Zr4MoIn3 in P4/mmm | r2SCAN meta-GGA (remark: metallic, and in good metals electrons carry most of the heat) | bulk over shear modulus: 3.06 | longitudinal sound speed: 4.41 km/s | transverse sound speed: 2.10 km/s | mean sound speed: 2.37 km/s | Debye temperature: 254 K | minimum lattice thermal conductivity: 0.62 W/(m K)
TiRhPdSn in I-4m2 | r2SCAN meta-GGA (remark: metallic, and in good metals electrons carry most of the heat) | bulk over shear modulus: 3.27 | longitudinal sound speed: 5.06 km/s | transverse sound speed: 2.36 km/s | mean sound speed: 2.66 km/s | Debye temperature: 314 K | minimum lattice thermal conductivity: 0.86 W/(m K)
MnFeB in Cmcm | r2SCAN meta-GGA (remark: metallic, and in good metals electrons carry most of the heat) | bulk over shear modulus: 1.54 | longitudinal sound speed: 7.25 km/s | transverse sound speed: 4.28 km/s | mean sound speed: 4.74 km/s | Debye temperature: 667 K | minimum lattice thermal conductivity: 2.0 W/(m K)
Ca2NiCuP2 in P-6m2 | r2SCAN meta-GGA (remark: metallic, and in good metals electrons carry most of the heat) | bulk over shear modulus: 1.69 | longitudinal sound speed: 6.20 km/s | transverse sound speed: 3.57 km/s | mean sound speed: 3.96 km/s | Debye temperature: 450 K | minimum lattice thermal conductivity: 1.1 W/(m K)
YZn2Sn2 in Cmcm | r2SCAN meta-GGA (remark: metallic, and in good metals electrons carry most of the heat) | bulk over shear modulus: 1.81 | longitudinal sound speed: 4.12 km/s | transverse sound speed: 2.33 km/s | mean sound speed: 2.59 km/s | Debye temperature: 278 K | minimum lattice thermal conductivity: 0.64 W/(m K)
Zr2In5 in P4/mbm | r2SCAN meta-GGA (remark: metallic, and in good metals electrons carry most of the heat) | bulk over shear modulus: 1.59 | longitudinal sound speed: 4.36 km/s | transverse sound speed: 2.55 km/s | mean sound speed: 2.83 km/s | Debye temperature: 293 K | minimum lattice thermal conductivity: 0.64 W/(m K)
Hf3ZrAl8 in P3m1 | r2SCAN meta-GGA (remark: metallic, and in good metals electrons carry most of the heat) | bulk over shear modulus: 1.26 | longitudinal sound speed: 6.21 km/s | transverse sound speed: 3.86 km/s | mean sound speed: 4.25 km/s | Debye temperature: 490 K | minimum lattice thermal conductivity: 1.2 W/(m K)
YTi4N6 in Cmcm | r2SCAN meta-GGA (remark: metallic, and in good metals electrons carry most of the heat) | bulk over shear modulus: 1.50 | longitudinal sound speed: 9.27 km/s | transverse sound speed: 5.51 km/s | mean sound speed: 6.10 km/s | Debye temperature: 830 K | minimum lattice thermal conductivity: 2.4 W/(m K)